{"compound": "monoclinic C₁₀H₁₂N₂O₆SZn", "space_group": "C2/c", "method": "r2SCAN+rVV10", "bandgap pressure coefficient αP [meV/GPa]": -19.8, "calculated band gap volume deformation potential [eV]": 0.41, "calculated volume deformation potential of the minimum direct band gap [eV]": 0.41, "bulk modulus (K) [GPa]": 20.6}
{"compound": "orthorhombic LiNa₂BrI₂", "space_group": "Cmcm", "method": "r²SCAN", "remark": "doubtful: the cell and its end members may not have kept one structure", "energy of mixing ΔE_mix (reference states: Na₃BrI₂ and Li₃BrI₂, both in space group I4/mmm) [meV per atom]": 7.875}
{"compound": "Pnma BaI₂(100)/Fm-3m KF(100) interface", "method": "r2SCAN+rVV10", "work of interfacial separation [J/m^2]": 0.133, "shortest distance across the interface [Å]": 3.41, "interfacial dipole energy [eV]": 0.222}
{"compound": "orthorhombic FeKO₂", "space_group": "Pbca", "method": "vdW-DF2", "calculated minimum direct band gap [eV]": 1.58}
{"compound": "monoclinic C₁₄H₁₆FeN₂O₆", "space_group": "P2₁/c", "method": "r2SCAN+rVV10", "ΔHf [eV per atom]": -0.41}
{"compound": "orthorhombic Rh₃Sr₂Ge₂", "space_group": "Pmma", "method": "r²SCAN", "ε2 at 3 eV excluding the intraband (Drude) term": 10, "ε2 at 5 eV excluding the intraband (Drude) term": 4.5}
{"compound": "MoN", "space_group": "P63/mmc", "system": "Sr substituting for Mo (site 1 of 2), 1 in 16", "method": "r2SCAN+SOC", "remark": "doubtful: it includes the strain energy of another functional's geometry", "energy of substitution [eV]": 1.61}
{"compound": "tetragonal AuCu₄Pd₅", "space_group": "P4/mmm", "method": "r²SCAN", "ε2 at 3 eV excluding the intraband (Drude) term": 10, "ε2 at 5 eV excluding the intraband (Drude) term": 5.5}
{"compound": "La4InGa2", "space_group": "R-3m", "method": "r²SCAN", "remark": "elastically unstable", "elastic modulus c11 [GPa]": 60.2, "elastic modulus c12 [GPa]": 45.4, "elastic modulus c13 [GPa]": 20.6, "elastic modulus c33 [GPa]": 79.3, "elastic modulus c44 [GPa]": 6.0, "elastic modulus c14 [GPa]": -9.0}
{"compound": "hexagonal CaOHCl", "space_group": "P6₃mc", "method": "r²SCAN", "powder SHG coefficient [pm/V]": 0.51, "d_max for E(2ω) ∥ E(ω) [pm/V]": 1.11, "Miller's rule coefficient Δ [pm/V]": 0.093}
{"compound": "monoclinic Ni₄TiGe", "space_group": "C2/m", "method": "r²SCAN", "magnitude of CQ(Ge) [MHz]": 28.0, "highest NQR transition frequency for Ge [MHz]": 4.65}
{"compound": "TiCo4Ga3", "space_group": "I4/mmm", "method": "r²SCAN", "magnetic moment per atom [μB/atom]": 0.00}
{"compound": "rhombohedral AgAuCuLa", "space_group": "R3m", "method": "PBEsol", "K0 [GPa]": 86}
{"compound": "tetragonal Co₂RhIrMo₄", "space_group": "P4/mmm", "method": "r²SCAN", "K0 [GPa]": 291}
{"compound": "orthorhombic PNF₂", "space_group": "Cmc2₁", "system": "N_F center", "method": "r2SCAN+rVV10 with HSE06 band edges", "zero-phonon energy for electron capture at a centre of charge 0 [eV]": 4.16, "relaxation energy E_rel (electron capture, initial charge 0) [eV]": 4.15, "avg. phonon energy (e⁻ capture at q = 0) [meV]": 39, "lower limit of the Huang-Rhys parameter for electron capture at q = 0": 105.3, "classical activation energy for non-radiative electron capture by a centre of charge 0 [eV]": 0.00}
{"compound": "monoclinic NbInNiSe₃", "space_group": "P2₁/m", "method": "r²SCAN", "cell volume per atom [Å³/atom]": 22.8}
{"compound": "Sr2YCu2NbO8", "space_group": "P4/mmm", "method": "r²SCAN", "cell volume per atom [Å³/atom]": 12.4}
{"compound": "rhombohedral Zn₁₆RuY₂", "space_group": "R3m", "method": "r²SCAN", "Re εr at 633 nm wavelength": -7.3, "imaginary part of the dielectric function at 633 nm": 22}
{"compound": "orthorhombic SrBa₂O₃", "space_group": "Immm", "system": "Ba_Sr center", "method": "r2SCAN with HSE06 band edges", "number of unpaired spins in charge state +1": 1, "number of unpaired spins in charge state 0": 0.00}
{"compound": "4H-SiC covered by amorphous Zr₀.₉Si₀.₁O₁.₂₂N₀.₅₂", "method": "r2SCAN with hybrid band edges", "remark": "a learned potential made the glass", "valence-edge offset (barrier for holes from the semiconductor into the insulator) [eV]": 1.113}
{"compound": "cubic YLa₃O", "space_group": "Pm-3m", "system": "under an applied pressure of 0.5 GPa", "method": "AM05+SOC", "density of states within about 0.2 eV of the Fermi energy [states/eV per atom]": 0.881}
{"compound": "orthorhombic Ga₅Rh₂Sc₅", "space_group": "Immm", "method": "r²SCAN", "remark": "metallic, and in good metals electrons carry most of the heat", "B/G": 1.78, "longitudinal wave velocity [km s⁻¹]": 5.56, "shear sound velocity [km s⁻¹]": 3.15, "average sound speed v_avg [km s⁻¹]": 3.50, "Debye temperature TD [K]": 398, "minimum lattice thermal conductivity [W/(m K)]": 0.96}
{"compound": "Fm-3m Rb2O(100) on F-43m GaSb(110)", "method": "r2SCAN+rVV10", "work of interfacial separation [J/m^2]": 0.32, "shortest distance across the interface [Å]": 3.62, "interfacial dipole energy [eV]": -2.51}
{"compound": "monoclinic Sr₂MgCd₃Sb₂Bi₂", "space_group": "Cm", "method": "PBEsol", "ΔHf [eV per atom]": -0.50}
{"compound": "orthorhombic BiY₃O₆", "space_group": "Cmc2₁", "method": "r2SCAN with spin–orbit coupling", "electrical conductivity per relaxation time σ/τ of the undoped material at 900 K [×10¹⁸ per Ω m s]": 7.9e-05}
{"compound": "tetragonal Zn₄Ti₃Hf", "space_group": "I4/mmm", "method": "PBEsol", "density of states within about 0.2 eV of the Fermi energy [states/eV per atom]": 0.983}
{"compound": "gamma-AlTi", "system": "shear strain of +1.2% between the [001] and [110] directions", "method": "HSE06", "remark": "without LO-TO splitting", "maximum zone-center phonon frequency (no LO-TO splitting) [cm-1]": 301}
{"compound": "triclinic GaCu₂Pd₄", "space_group": "P1", "method": "r²SCAN", "density of states at the Fermi level [per eV per atom]": 0.37}
{"compound": "alpha-Al₂O₃", "space_group": "R-3c", "system": "Ca_Al-Zn_Al pair", "method": "HSE06", "remark": "the host may rearrange around Ca_Al–Zn_Al(+1)", "ε(+1/0) − Ev [eV]": 0.88, "Ec − ε(+1/0) [eV]": 7.23}
{"compound": "monoclinic VZn₂O₄(100)", "space_group": "C2/m", "system": "5.1 Å thick film", "method": "HSE06", "remark": "doubtful: it includes the strain energy of another functional's geometry", "surface formation energy [J/m^2]": 0.58}
{"compound": "Ti2GaSi3", "space_group": "Amm2", "method": "r²SCAN", "calculated VBM–CBM gap [eV]": 0.00}
{"compound": "tetragonal Pt₆FeY", "space_group": "P4/mmm", "method": "r²SCAN", "reflectance at 450 nm [%]": 60, "reflectance at 550 nm [%]": 62, "reflectance at 633 nm [%]": 60, "reflectance at 650 nm [%]": 59}